Simulation summary

Task: estimate the DFT (r2SCAN) result for Ca2 Ga5 Pd1 in Cmcm, #63.
Answer: states at the Fermi level 0.26 per eV per atom

Task: estimate the DFT (r2SCAN) result for Mg4AgAu15 in P4/mmm.
Answer: states at the Fermi level 0.27 per eV per atom

Task: estimate the DFT (r2SCAN) result for Mg12In3Ga in P4/mmm.
Answer: states at the Fermi level 0.38 per eV per atom

Q: What does DFT (r2SCAN) give for As2 Ca1 Pd4 in Cmmm, #65?
A: The states at the Fermi level is 0.39 per eV per atom.

Q: What does DFT (r2SCAN) give for Ca1 P3 Ru4 in P4/mmm, #123?
A: The states at the Fermi level is 0.66 per eV per atom.

Task: estimate the DFT (r2SCAN) result for PdPt2Ga6 in P-3m1.
Answer: states at the Fermi level 0.35 per eV per atom

Task: estimate the r²SCAN+rVV10 result for Ba2 Cu1 F2 Te2 in P4̄m2, #115.
Answer: states at the Fermi level 0.54 per eV per atom

Q: What does DFT (r2SCAN) give for B1 Ta1 Ti1 in Cmcm, #63?
A: The states at the Fermi level is 0.91 per eV per atom.

Task: estimate the r²SCAN+rVV10 result for Br9 Cs3 Mg1 Tl2 in P3̄m1, #164.
Answer: states at the Fermi level 0.038 per eV per atom

Task: estimate the DFT (r2SCAN) result for BaCu3In2 in Cmcm.
Answer: states at the Fermi level 0.44 per eV per atom

Task: estimate the DFT (r2SCAN) result for τ-boride V₂Co₂₁B₆.
Answer: states at the Fermi level 0.71 per eV per atom

Q: What does DFT (r2SCAN) give for Au4 Ca2 In1 Zn3 in P4̄m2, #115?
A: The states at the Fermi level is 0.41 per eV per atom.